CaMg7Si8O24 (P1) was studied in HSE, where its computed smallest direct gap equals 6.72 eV.
B$_2$Al$_5$As$_4$Bi$_3$ (R3m, rhombohedral) (at 2 GPa) was studied in GGA-PBEsol, where its average volume per atom equals 22.9 A^3/atom.